First-principles data

Compound & Symmetry & Case & Method & Specific surface energy [J/m²] \\
\hline
Pt$_{10}$Zr$_7$ & Cmce, no. 64 & (201) surface plane & r²SCAN & 1.99 \\